Simulation summary

* AgBiSeS (space group P6_3mc): HSE06 with spin–orbit coupling σa/τ (undoped, 600 K) 0.0051 ×10¹⁸ per Ω m s, σa/τ (undoped, 900 K) 0.14 ×10¹⁸ per Ω m s, intrinsic c-axis conductivity per unit relaxation time (σc/τ) at T = 600 K 0.00064 ×10¹⁸ per Ω m s, intrinsic c-axis conductivity per unit relaxation time (σc/τ) at T = 900 K 0.017 ×10¹⁸ per Ω m s
* La2BiO5 (space group P2_1/c): HSE06 with spin–orbit coupling smallest eigenvalue of the σ/τ tensor at zero doping and 300 K 0.049 ×10¹⁸ per Ω m s, smallest eigenvalue of the σ/τ tensor at zero doping and 600 K 0.23 ×10¹⁸ per Ω m s, smallest eigenvalue of the σ/τ tensor at zero doping and 900 K 0.44 ×10¹⁸ per Ω m s
* Ca2ZnSb2 (space group Cmc2_1): r2SCAN with spin–orbit coupling (remark: The undoped crystal's own electrons and holes change the coefficient by 10 μV/K or more up to 10¹⁸ per cm³ at 600 K and up to 10¹⁹ at 900 K, and the second set's often at heavier doping and lower temperature too. Those values, of which some even have their sign reversed, hang on the gap, and on giving electrons and holes the same relaxation time. r2SCAN usually makes a gap too narrow. HSE06 gives these bands a gap of 0.49 eV) ratio of electrical conductivity to relaxation time at 300 K without doping 0.0022 ×10¹⁸ per Ω m s, ratio of electrical conductivity to relaxation time at 600 K without doping 0.14 ×10¹⁸ per Ω m s, ratio of electrical conductivity to relaxation time at 900 K without doping 0.71 ×10¹⁸ per Ω m s
* ordered AgInTe0.5S1.5 (space group C2): r2SCAN with spin–orbit coupling (remark: The undoped crystal's own electrons and holes change the coefficient by 10 μV/K or more up to 10¹⁹ per cm³ at 900 K, and the second set's often at heavier doping and lower temperature too. Those values hang on the gap, and on giving electrons and holes the same relaxation time. r2SCAN usually makes a gap too narrow. HSE06 gives these bands a gap of 1.29 eV) ratio of electrical conductivity to relaxation time at 600 K without doping 0.0029 ×10¹⁸ per Ω m s, ratio of electrical conductivity to relaxation time at 900 K without doping 0.069 ×10¹⁸ per Ω m s